Simulation summary

r2SCAN predicts that Na2SnSe3 [Aea2] has a magnetic moment per atom of 0.0 μ_B/atom.
r2SCAN predicts that Sc₃O₃(AsO₄) [R3m, #160] has a magnetic moment per atom of 0.0 μ_B/atom.
r2SCAN predicts that La₂PtGe₆ [Amm2, #38] has a magnetic moment per atom of 0.0 μ_B/atom.
r2SCAN predicts that VNi₂Ir [Pmmn, #59] has a magnetic moment per atom of 0.0 μ_B/atom.
r2SCAN gives Ca₆BiO₈ [Fm-3m, #225] (remark: the magnetic order is undecided) a magnetic moment per atom of 0.0 μ_B/atom.
r2SCAN gives CaICl (calcium chloride iodide) [P2₁3, #198] a magnetic moment per atom of 0.0 μ_B/atom.
r²SCAN+rVV10 predicts that ZnAl₂SiP₄ [Pmc2₁, #26] has a magnetic moment per atom of 0.0 μ_B/atom.
r2SCAN predicts that rock-salt cesium hydride [Fm-3m, #225] has a magnetic moment per atom of 0.0 μ_B/atom.
r²SCAN+rVV10 gives LiLuTe₂ [P6₃mc, #186] a magnetic moment per atom of 0.0 μ_B/atom.
r2SCAN predicts that GeO₂ (germanium oxide) [I-42d, #122] has a magnetic moment per atom of 0.0 μ_B/atom.
r²SCAN+rVV10 gives Ba₂CaI₃Br₃ [P-62m, #189] a magnetic moment per atom of 0.0 μ_B/atom.
r²SCAN+U gives Li₃FeO₄ [Cmmm, #65] a magnetic moment per atom of 0.0 μ_B/atom.
PBE predicts that V₂NiP [I-4, #82] has a magnetic moment per atom of 0.0 μ_B/atom.
PBE gives Ta3PdSe [P4/nmm] a magnetic moment per atom of 0.0 μ_B/atom.
r2SCAN predicts that ThCoAl [P-62m, #189] has a magnetic moment per atom of 0.0 μ_B/atom.
r2SCAN predicts that MgAgSn [F-43m] has a magnetic moment per atom of 0.0 μ_B/atom.
r²SCAN+rVV10 predicts that PbNiBr₆ [P4₂/m, #84] has a magnetic moment per atom of 0.0 μ_B/atom.
r2SCAN gives LiCo₂Mn₃O₈ [C2/m, #12] a magnetic moment per atom of 0.3 μ_B/atom.
r2SCAN gives K₅Mo₄O₁₄F [C2/c, #15] a magnetic moment per atom of 0.0 μ_B/atom.
r²SCAN+rVV10 gives SrGa₄ [I4/mmm, #139] a magnetic moment per atom of 0.0 μ_B/atom.
r²SCAN+rVV10 predicts that Ac₂ThSnSe₃ [Cc, #9] has a magnetic moment per atom of 0.0 μ_B/atom.
r2SCAN predicts that PtAuF6 [C2/c] has a magnetic moment per atom of 0.0 μ_B/atom.
r2SCAN gives CuMg2TaO5 [Cm] a magnetic moment per atom of 0.0 μ_B/atom.
r²SCAN+rVV10 gives PtWO₄ [Cmmm, #65] a magnetic moment per atom of 0.0 μ_B/atom.